We ran r2SCAN+SOC on TmRh3C in Pm-3m (remark: The undoped crystal's own electrons and holes change the coefficient by 10 μV/K or more up to 10²⁰ per cm³ at 300 K, up to 10²¹ at 600 K and up to 10²¹ at 900 K, and the second set's often at heavier doping and lower temperature too. Those values, of which some even have their sign reversed, hang on the overlap, and on giving electrons and holes the same relaxation time. r2SCAN can close a real gap. In the DFT code and without spin-orbit coupling, HSE06 gives these bands no gap) and found that its thermoelectric power of the undoped crystal at 300 K is -11 μV K⁻¹, its thermoelectric power of the undoped crystal at 600 K is -8 μV K⁻¹ and its thermoelectric power of the undoped crystal at 900 K is 1 μV K⁻¹.
When the zinc gallium tin antimonide ZnGaSnSb3 in Imm2 is calculated with r2SCAN+SOC (remark: The undoped crystal's own electrons and holes change the coefficient by 10 μV/K or more up to 10¹⁹ per cm³ at 300 K, up to 10²⁰ at 600 K and up to 10²⁰ at 900 K, and the second set's often at heavier doping and lower temperature too. Those values, of which some even have their sign reversed, hang on the gap, and on giving electrons and holes the same relaxation time. r2SCAN can close a real gap), the Seebeck coefficient S_c of the undoped material at 300 K is -34 μV K⁻¹, the Seebeck coefficient S_c of the undoped material at 600 K is -76 μV K⁻¹ and the Seebeck coefficient S_c of the undoped material at 900 K is -70 μV K⁻¹.
When the yttrium scandium nitride Y5ScN6 in C2/m is calculated with HSE06+SOC, the thermoelectric power of the undoped crystal along its lowest-resistivity direction at 600 K is -339 μV K⁻¹, the thermoelectric power of the undoped crystal along its lowest-resistivity direction at 900 K is -231 μV K⁻¹, the intrinsic S at T = 600 K along the principal axis with the second-largest σ is -369 μV K⁻¹, the intrinsic S at T = 900 K along the principal axis with the second-largest σ is -245 μV K⁻¹, the thermoelectric power of the undoped crystal along its least conducting principal axis at 600 K is -369 μV K⁻¹ and the thermoelectric power of the undoped crystal along its least conducting principal axis at 900 K is -250 μV K⁻¹.
When TiCoBi intermetallic in F-43m is calculated with r2SCAN+SOC (remark: The undoped crystal's own electrons and holes change the coefficient by 10 μV/K or more up to 10¹⁹ per cm³ at 900 K, and the second set's often at heavier doping and lower temperature too. Those values hang on the gap, and on giving electrons and holes the same relaxation time. HSE06 gives these bands a gap of 1.10 eV), the thermoelectric power of the undoped crystal at 600 K is 162 μV K⁻¹ and the thermoelectric power of the undoped crystal at 900 K is 96 μV K⁻¹.
We ran r2SCAN+SOC on the bismuth magnesium platinum oxide Bi2MgPtO6 in P2_1/c and found that its thermoelectric power of the undoped crystal at 900 K is -678 μV K⁻¹.
We ran r2SCAN+SOC on the lanthanum gold germanide LaAuGe in P6_3mc (remark: The undoped crystal's own electrons and holes change the coefficient by 10 μV/K or more up to 10²⁰ per cm³ at 300 K, up to 10²⁰ at 600 K and up to 10²¹ at 900 K, and the second set's often at heavier doping and lower temperature too. Those values, of which some even have their sign reversed, hang on the overlap, and on giving electrons and holes the same relaxation time. r2SCAN can close a real gap) and found that its thermoelectric power of the undoped crystal at 300 K is -8 μV K⁻¹ and its thermoelectric power of the undoped crystal at 900 K is -7 μV K⁻¹.
We ran r2SCAN+U+SOC on 2H-barium nickelate in P6_3/mmc and found that its undoped thermopower at 900 K with ∇T along a is 475 μV K⁻¹ and its Seebeck coefficient S_c of the undoped material at 900 K is -604 μV K⁻¹.
When PtSnTe in Pca21 is calculated with HSE06+SOC, the undoped thermopower at 300 K with ∇T along a is 34 μV K⁻¹, the undoped thermopower at 600 K with ∇T along a is 17 μV K⁻¹, the undoped thermopower at 900 K with ∇T along a is 9 μV K⁻¹, the Seebeck tensor component S_bb at 300 K without doping is 353 μV K⁻¹, the Seebeck tensor component S_bb at 600 K without doping is 256 μV K⁻¹ and the Seebeck tensor component S_bb at 900 K without doping is 173 μV K⁻¹.